| Crystal | Theory | Remark | Result |
|---|---|---|---|
| D03 triiron silicide (100) on orthorhombic diniobium carbide (011) | r2SCAN+rVV10 | - | work of separation 4.05 J/m^2; shortest interfacial contact distance 1.94 Å; work function of Fe$_{3}$Si minus that of Nb$_{2}$C 0.29 eV |
| P-3m1 MgCl2(0001) on P42/ncm AuBr(001) | r2SCAN+rVV10 | - | work of separation 0.160 J/m^2; shortest interfacial contact distance 3.45 Å; interfacial dipole shift 0.0147 eV |
| molybdenum diboride (10$\bar{1}$4) (rhombohedral molybdenum diboride structure) with a lithium (110) overlayer | r2SCAN+rVV10 | - | work of separation 2.60 J/m^2; min(W$_{sep}$, 2γ_metal) 1.10 J/m^2; contact angle 0 °; interface spacing 1.62 Å |
| Pm-3n V3Sb(111) on Fm-3m Cu(111), fit 2 | r2SCAN+rVV10 | - | work of separation 3.29 J/m^2; shortest interfacial contact distance 2.46 Å; work function of V$_{3}$Sb minus that of Cu -1.00 eV |
| silicon carbide (10$\bar{1}$0) (4H structure) with a ruthenium (0001) overlayer | r2SCAN+rVV10 | this method failed its lab check | work of separation 3.58 J/m^2; min(W$_{sep}$, 2γ_metal) 3.58 J/m^2; contact angle 84 ° |
| trigonal magnesium bromide (0001) on antifluorite lithium oxide (111) | r2SCAN+rVV10 | - | work of separation 0.211 J/m^2; shortest interfacial contact distance 2.85 Å; interfacial dipole shift -0.0851 eV |
| cubic lanthanum monotelluride (100) on orthorhombic Ta$_{3}$S$_{2}$ (010) | r2SCAN+rVV10 | - | work of separation 1.07 J/m^2; shortest interfacial contact distance 2.74 Å; work function of LaTe minus that of Ta$_{3}$S$_{2}$ -2.12 eV |
| tetragonal TiAlN$_{2}$ (001) [rock salt (100)] on tetragonal barium calcium tungstate (001) | r2SCAN+rVV10 | this method failed a lab check: work of separation | work of separation 3.17 J/m^2 |
| hexagonal tungsten mononitride (0001) on hexagonal cobalt (0001) | r2SCAN+rVV10 | - | work of separation 5.78 J/m^2; shortest interfacial contact distance 2.41 Å; work function of WN minus that of Co 0.20 eV |
| tetragonal cobalt distannide (101) on hexagonal ruthenium (10$\bar{1}$1), lattice match 4 | r2SCAN+rVV10 | - | work of separation 3.53 J/m^2; shortest interfacial contact distance 2.55 Å; work function of CoSn$_{2}$ minus that of Ru -0.648 eV |
| P4/nmm LaSF(001) on F-43m ScAuSn(100) | r2SCAN+rVV10 | - | work of separation 0.732 J/m^2; shortest interfacial contact distance 2.52 Å; interfacial dipole shift -0.0660 eV |
| rhombohedral RbErO$_{2}$ (0001) on trigonal lanthanum oxide (0001) | r2SCAN+rVV10 | - | work of separation 0.201 J/m^2; shortest interfacial contact distance 3.34 Å; interfacial dipole shift -0.428 eV |
| α-Ta (110) on rhombohedral antimony telluride (0001) | r2SCAN+rVV10 | this method failed a lab check: work of separation | work of separation 2.72 J/m^2 |
| orthorhombic hafnium monosilicide (001) on NaCl-type lithium hydride (100) | r2SCAN+rVV10 | this method failed a lab check: work of separation | work of separation 0.940 J/m^2 |
| C2/c Cu6Sn5(100) on Fm-3m Cu(110), fit 2 | r2SCAN+rVV10 | - | work of separation 2.50 J/m^2; shortest interfacial contact distance 2.44 Å; work function of Cu$_{6}$Sn$_{5}$ minus that of Cu 0.00225 eV |
| cubic Ca$_{3}$BiN (110) on orthorhombic silver metagermanate (001) | r2SCAN+rVV10 | - | work of separation 3.12 J/m^2; shortest interfacial contact distance 2.23 Å |
| CsCl-type NdCd (110) on tetragonal SrCu$_{2}$O$_{2}$ (100) | r2SCAN+rVV10 | this method failed a lab check: work of separation | work of separation 1.57 J/m^2 |
| Pm-3m NdCd(100) on P63mc ZnO(11-20) | r2SCAN+rVV10 | this method failed a lab check: work of separation | work of separation 2.96 J/m^2 |
| Pm-3m LaAlO3(110) on P21/m ZrSe3(001) | r2SCAN+rVV10 | - | work of separation 0.45 J/m^2; shortest interfacial contact distance 3.31 Å; interfacial dipole shift 0.35 eV |
| Cmcm Gd3NbO7(111) on C2/c GdNbO4(110) | r2SCAN+rVV10 | - | work of separation 3.04 J/m^2; shortest interfacial contact distance 2.21 Å |
| Fm-3m NaI(100) on Pm-3m SrTiO3(100) | r2SCAN+rVV10 | - | work of separation 0.407 J/m^2; shortest interfacial contact distance 2.50 Å; interfacial dipole shift 0.743 eV |
| CsCl-type TmTl (110) on tetragonal Ba$_{4}$As$_{2}$O (001), lattice match 2 | r2SCAN+rVV10 | this method failed a lab check: work of separation | work of separation 0.919 J/m^2 |
| yttrium monosilicide (010) (CrB structure) with a chromium (110) overlayer | r2SCAN+rVV10 | - | work of separation 2.60 J/m^2; min(W$_{sep}$, 2γ_metal) 2.60 J/m^2; contact angle 100 °; interface spacing 2.44 Å |
| orthorhombic Ca$_{2}$Ga$_{2}$O$_{5}$ (010) on columbite calcium metaniobate (010) | r2SCAN+rVV10 | - | work of separation 1.86 J/m^2; shortest interfacial contact distance 1.91 Å; interfacial dipole shift -0.26 eV |